Computed values

[HSE06+SOC] Sc2SnTe4 [C2/m], n-type conduction: max. power factor/τ (T = 300 K) = 13 ×10¹⁰ W/(m K² s), max. power factor/τ (T = 600 K) = 33 ×10¹⁰ W/(m K² s), max. power factor/τ (T = 900 K) = 53 ×10¹⁰ W/(m K² s)